First-principles data

1. orthorhombic intermetallic SrCaRh2Zn (space group Imm2, orthorhombic): PBEsol+DMFT electronic heat capacity coefficient γ 4.535 mJ/(mol K²)